First-principles data

DD-RSH-CAM with spin-orbit coupling predicts that antimony(V) selenide (Sb₂Se₅) in Ama2, #40 has a theoretical energy gap of 1.4 eV.
hybrid DFT (HSE06) predicts that MgLaPt2P2 in P-3m1 has a theoretical energy gap of 0.0 eV.
DFT (r2SCAN) gives Ca₄Pd₃Ag in Pmm2, #25 a theoretical energy gap of 0.0 eV.
hybrid DFT (HSE06) predicts that Ta₇Se₁₂ in C2/m, #12 has a theoretical energy gap of 0.0 eV.
hybrid DFT (HSE06) predicts that the random-alloy phase of SrY₁.₅In₀.₅O₄ in Pnma, #62 has a theoretical energy gap of 4.9 eV.
hybrid DFT (HSE06) predicts that Ag₂HgSiSe₄ in I4̄2m, #121 has a theoretical energy gap of 0.9 eV.
hybrid DFT (HSE06) predicts that Pr2TeSe2 in I-42d (remark: 4f levels left out) has a theoretical energy gap of 1.6 eV.
HSEsol predicts that Rb24CaCd7I40 in I-4m2 has a theoretical energy gap of 3.6 eV.
hybrid DFT (HSE06) predicts that SrSi6 in P4/mmm has a theoretical energy gap of 0.0 eV.
r2SCANh predicts that Ba4B11O20F in Cmc21 has a theoretical energy gap of 6.5 eV.
hybrid DFT (HSE06) gives Cs₂CeAg₂Se₄ in C2/m, #12 a theoretical energy gap of 1.2 eV.
hybrid DFT (HSE06) gives the (010) surface of Y3Ni2Si2 in Immm (4.1 Å film) a theoretical energy gap of 0.0 eV.